DFT results

DFT-r2SCAN gives Sc2Mg3AgAu2 intermetallic (P-4m2, tetragonal) an ε_2^inter(3 eV) of 10 and an ε_2^inter(5 eV) of 9.9.

DFT-r2SCAN predicts that Sr3Ga2 intermetallic (C2/c, monoclinic) has an ε_2^inter(0.5 eV) of 32, an ε_2^inter(0.75 eV) of 26, an ε_2^inter(1 eV) of 24, an ε_2^inter(1.25 eV) of 27, an ε_2^inter(1.5 eV) of 26 and an ε_2^inter(2 eV) of 11.

DFT-r2SCAN predicts that LaPt5Sn2 intermetallic (Immm, orthorhombic) has an ε_2^inter(3 eV) of 9.5 and an ε_2^inter(5 eV) of 7.2.

DFT-r2SCAN predicts that zirconium tin germanide (Zr4SnGe) (P4/mcc, tetragonal) has an ε_2^inter(3 eV) of 13 and an ε_2^inter(5 eV) of 11.

DFT-r2SCAN predicts that SrRh2SnBi intermetallic (P4/nmm, tetragonal) has an ε_2^inter(0.5 eV) of 65, an ε_2^inter(0.75 eV) of 41, an ε_2^inter(1 eV) of 34, an ε_2^inter(1.25 eV) of 22, an ε_2^inter(1.5 eV) of 14 and an ε_2^inter(2 eV) of 12.

DFT-r2SCAN gives LaRhAl4 intermetallic (Cmcm, orthorhombic) an ε_2^inter(3 eV) of 14 and an ε_2^inter(5 eV) of 8.1.

DFT-r2SCAN gives nickel indium antimonide (Ni8In2Sb) (C2/m, monoclinic) an ε_2^inter(3 eV) of 8.8 and an ε_2^inter(5 eV) of 9.2.

DFT-r2SCAN predicts that B2 ZnAu (Pm-3m, cubic) has an ε_2^inter(0.5 eV) of 8.7, an ε_2^inter(0.75 eV) of 17, an ε_2^inter(1 eV) of 12, an ε_2^inter(1.25 eV) of 5.4, an ε_2^inter(1.5 eV) of 4.5 and an ε_2^inter(2 eV) of 11.

r2SCAN+U gives MgMnO4 (C2221) an ε_2^inter(0.5 eV) of 21, an ε_2^inter(0.75 eV) of 1.7, an ε_2^inter(1 eV) of 0.19, an ε_2^inter(1.25 eV) of 0.11, an ε_2^inter(1.5 eV) of 0.58 and an ε_2^inter(2 eV) of 2.1.

DFT-r2SCAN gives barium rhodium germanide (BaRhGe2) (Cmcm, orthorhombic) an ε_2^inter(0.5 eV) of 34, an ε_2^inter(0.75 eV) of 44, an ε_2^inter(1 eV) of 36, an ε_2^inter(1.25 eV) of 21, an ε_2^inter(1.5 eV) of 15 and an ε_2^inter(2 eV) of 11.

DFT-r2SCAN predicts that zirconium titanium nitride (ZrTi4N) (C2/c, monoclinic) has an ε_2^inter(0.5 eV) of 83, an ε_2^inter(0.75 eV) of 55, an ε_2^inter(1 eV) of 40, an ε_2^inter(1.25 eV) of 33, an ε_2^inter(1.5 eV) of 29 and an ε_2^inter(2 eV) of 24.

DFT-r2SCAN gives Sc2MgZr intermetallic (R3m, rhombohedral) an ε_2^inter(3 eV) of 9.8 and an ε_2^inter(5 eV) of 5.2.